DFT results

| Crystal | Symmetry | Method | Mean atomic volume [Å³/atom] |
|---|---|---|---|
| MgCa4Te4S | Immm | r2SCAN | 30 |